Simulation summary

DFT (LDA) gives ScInN2 in P2/m a conventional cell volume (12 atoms) of 138.0 Å³.
PET-MAD-S 1.6 (machine-learned potential) gives A-lanthana a conventional cell volume of 81.47 Å³ and a number of formula units Z of 1.
DFT-r2SCAN predicts that Pr2MgNi2 in P4/mbm has a conventional cell volume of 220.9 Å³, a number of atoms in the cell of 10 and a volume per atom of 22.09 Å³.
DFT-PBEsol gives AsNO in Cc a conventional cell volume of 182.7 Å³, a number of atoms in the cell of 12 and a volume per atom of 15.22 Å³.
PET-OMat-S (machine-learned potential) predicts that HfZr5Rh4Cu2 in I4mm has a conventional cell volume of 423.0 Å³ and a number of formula units Z of 2.
DFT-r2SCAN gives TaNb2MoW12 in Fmmm a conventional cell volume of 1037 Å³ and a number of atoms in the cell of 64.
PET-MAD-S 1.6+D3(BJ) (machine-learned potential) predicts that KAgCdSe2 in P2/c has a conventional cell volume (10 atoms) of 281.4 Å³.
DFT-r2SCAN gives paraelectric potassium selenate a conventional cell volume (28 atoms) of 473.2 Å³ and a volume per atom of 16.90 Å³.
DFT-r2SCAN gives NiCo3Al4 in Cmmm a conventional cell volume of 181.9 Å³, a number of atoms in the cell of 16 and a volume per atom of 11.37 Å³.
PET-OMat-S (machine-learned potential) predicts that Pb2CdSeTe2 in P-3m1 has a conventional cell volume of 187.8 Å³ and a number of atoms in the cell of 6.
DFT-HSE06 predicts that Ti8O13 in P-1 has a conventional cell volume of 456.5 Å³ and a number of atoms in the cell of 42.
PET-MAD-S 1.6 (machine-learned potential) gives cesium aluminate in Fd-3m a conventional cell volume (Z = 8) of 535.8 Å³.